Formula, Symmetry, Case, Method, Remark, Result, observed
Rh3Bi2Te2, C2/m, -, r2SCAN+rVV10, -, E_exf per unit area 34.0 meV/Å^2; exfoliation energy 118 meV/atom; monolayer density of states at the Fermi level 0.53 per eV per atom; work function W of the 2D sheet 4.26 eV; layer thickness between outermost atomic planes 4.40 angstrom, -
CdZn3Al8S16, R3m, -, r2SCAN meta-GGA, -, mean atoms-in-molecules (AIM) charge on Cd 0.94 e; mean atoms-in-molecules (AIM) charge on Zn 0.99 e; mean atoms-in-molecules (AIM) charge on Al 2.37 e; mean atoms-in-molecules (AIM) charge on S -1.43 e, -
Zr2Co3Si5, Ibam, -, r2SCAN meta-GGA, -, zirconium 4d density of states at the Fermi energy per eV per zirconium atom 0.49; cobalt 3d density of states at the Fermi energy per eV per cobalt atom 0.36; silicon 3p density of states at the Fermi energy per eV per silicon atom 0.086, -
Te3Se, Cmmm, -, r2SCAN+rVV10, -, nearest-neighbour Te–Se distance 3.06 angstrom, -
Ba2GeO4, P2_1/c, -, r2SCAN meta-GGA, -, calculated minimum direct band gap 4.19 eV, -
Ta2Fe3Si, P63/mmc, -, r2SCAN meta-GGA, -, nearest-neighbour Fe–Fe distance 2.35 angstrom; nearest-neighbour Fe–Si distance 2.43 angstrom; nearest-neighbour Ta–Si distance 2.82 angstrom, -
CaGaNbO5, C2/c, -, r2SCAN meta-GGA, -, EFG tensor eigenvalue Vzz for Ca 5.29 ×10²¹ V/m²; EFG asymmetry (Ca) 0.10; magnitude of CQ(Ca) 5.22 MHz; highest zero-field quadrupole resonance frequency of the Ca nuclei 1.12 MHz; EFG tensor eigenvalue Vzz for Ga 3.22 ×10²¹ V/m²; EFG asymmetry (Ga) 0.34, -
B1 YN, -, -, rev-vdW-DF2, -, enthalpy of formation -1.92 eV per atom, "formation enthalpy = -299.2 kJ/mol, or -1.551 eV/atom (cubic, 298 K)"
MnGa4, Im-3m, -, rVV10, not the ground state, volume per atom 17.9 Å3/atom, -
α-Al2O3, -, substitutional N on the O site next to an Al-site vacancy, HSE06 hybrid DFT, N_O–v_Al(+2) can rearrange into a lower defect; N_O–v_Al can rearrange into a lower defect, metastable triple donor level (2+/3+) above Ev 0.79 eV; metastable triple donor level (2+/3+) below Ec 7.32 eV, -
Pd3Tl, P63/mmc, temperature: 300, r2SCAN meta-GGA, -, "proportion of heat-carrying phonon scattering due to four-phonon interactions in an r2SCAN BTE calculation at 300 K 13.0 %; κ-weighted median phonon MFP (r2SCAN, BTE, 300 K) 6.3 nm", -
CuNi2S4, Cmmm, -, r2SCAN meta-GGA, -, EFG tensor eigenvalue Vzz for Cu -1.26 ×10²¹ V/m²; EFG asymmetry (Cu) 0.30; magnitude of CQ(Cu) 6.69 MHz; highest zero-field quadrupole resonance frequency of the Cu nuclei 3.40 MHz, -
PdGe, P2_13, -, rMS-RPBEl, "doubtful: the average over energy may be far from the value at the Fermi level itself, and can even change the other way", N(E) within ~0.2 eV of EF 0.304 states/eV per atom, -
YRhPdAu, Pmmm, -, r2SCAN meta-GGA, -, color coordinate L* 78; a* -1; colour coordinate b* -3; C* (CIELAB color) 3, -
Ca3Mg2Pd4, C2/m, -, r2SCAN meta-GGA, -, color coordinate L* 79; a* 4; colour coordinate b* 10; C* (CIELAB color) 11, -
Ru2TaGe, I4/mmm, -, r2SCAN meta-GGA, -, "absorption cross section per particle volume (C_abs/V) for a small sphere immersed in water, 400 to 700 nm 5.3 μm²/μm³; absorption cross section per particle volume (C_abs/V) for a small sphere immersed in water, 700 to 1350 nm 3.6 μm²/μm³", -
Pb3O4(100) [Pbam]/HfS3(001) [P2_1/m] heterostructure, -, -, r2SCAN+rVV10 with HSE06 band edges, -, Ev(Pb3O4) - Ev(HfS3) 0.51 eV; Ec(Pb3O4) - Ec(HfS3) 0.31 eV, -
layered perovskite Ca3Ti2O7, -, "substitutional N on the O site, 8b (0.08, 0.04, 0.24)", r2SCAN with HSE06 band edges, further charges may be stable, transition level (-/3+) above Ev 1.88 eV; transition level (-/3+) below Ec 2.18 eV, -
full-Heusler MnRu2Sb, -, -, r2SCAN meta-GGA, -, net spin moment 1.02 μB/atom, -
TlI2, P2_1/c, (10-1) surface, r2SCAN+rVV10, -, E_surf 0.19 J/m^2, -
Si2TeSe3, C2, (011) surface, r2SCAN+rVV10, may be polar, E_surf 0.64 J/m^2, -
La2Ir3Ga5, Ibam, recoil-free γ-ray resonance absorption by iridium-193, r2SCAN meta-GGA, -, ⟨δ⟩ relative to Ir metal 0.10 mm/s, -
NaIn2PaSe4, P2/m, -, r2SCAN+rVV10, -, average electron effective mass 4.20 mₑ, -
Sn3SiO8, R-3, -, DFT (PBEsol), without LO-TO splitting, top zone-centre optical mode 707 cm-1, -
NbCuSi, P4/nmm, -, r2SCAN meta-GGA, -, niobium 4d density of states at the Fermi energy per eV per niobium atom 0.34; copper 3d density of states at the Fermi energy per eV per copper atom 0.027; silicon 3p density of states at the Fermi energy per eV per silicon atom 0.044, -
Ag2NiAu9, C2/m, -, MACE-MPA-0 (machine-learned potential), -, VRH shear modulus G 24.92 GPa; VRH-averaged elastic modulus E 70.15 GPa; Poisson's ratio (Voigt–Reuss–Hill average) 0.407; polycrystalline longitudinal sound velocity 3.135 km/s; isotropic aggregate VS 1.239 km/s; θD^el 161.2 K, -
WMoO6, P2_1/c, -, r2SCAN meta-GGA, -, elastic stiffness C44 61.6 GPa; elastic stiffness C55 68.0 GPa; elastic stiffness C66 90.7 GPa; elastic stiffness C15 -0.9 GPa; elastic stiffness C25 -0.4 GPa; elastic stiffness C35 1.7 GPa, -
TiTaN, P3m1, -, r2SCAN meta-GGA, -, K0 249 GPa, -
NaLiHfTe3, P2_1/m, -, r2SCAN+rVV10, -, energy above the hull (EAH) 38 meV/atom; cohesive energy of the solid 3.87 eV per atom; D_calc 5.85 g/cm³; formation energy with SOC -1.041 eV per atom, -
LiCa3OsO6, R-3c, -, HSE06 hybrid DFT, -, calculated minimum direct band gap 2.71 eV, -
Mg5Zn2, C2/c, -, r2SCAN meta-GGA, -, color coordinate L* 93; a* 0.00; colour coordinate b* 0.00; C* (CIELAB color) 0.00, -
MgTiRhPd, F-43m, -, r2SCAN meta-GGA, -, nearest-neighbour Mg–Pd distance 2.69 angstrom; nearest-neighbour Mg–Rh distance 2.69 angstrom; nearest-neighbour Ti–Rh distance 2.69 angstrom, -